[HSE06 hybrid DFT] thallium triborate (space group C2/c): calculated minimum direct band gap = 4.71 eV, calculated band gap including spin-orbit coupling = 4.46 eV, calculated SOC-corrected minimum direct gap = 4.46 eV
[r²SCAN+D3(BJ)] selenium (space group Cmme): longest Se–X distance (X = first-shell neighbor) = 2.158 Å